Calculated properties

Calculations on LaNi4B4 [P42/n] with DFT (r2SCAN) yield a compression modulus of 192 GPa.
With r²SCAN shifted to the HSE06 gap, we obtain for wurtzite BeTe a refractive index at 589 nm (E ⊥ c) of 2.73 and a refractive index nc at 589 nm of 2.77. When BeTe (F-43m) is measured, the refractive index is 2.65 (at 589 nm).